{"compound": "tetragonal ZrAl₂Ga", "space_group": "I4/mmm, no. 139", "method": "MS2", "remark": "doubtful: it includes the strain energy of another functional's geometry", "formation energy per atom [eV atom⁻¹]": -0.5}
{"compound": "orthorhombic Ti₄VIr₅", "space_group": "Pmmm, no. 47", "method": "r2SCAN", "density of states at the Fermi level with spin-orbit coupling [per eV per atom]": 0.58, "cohesive energy with SOC [eV atom⁻¹]": 6.37}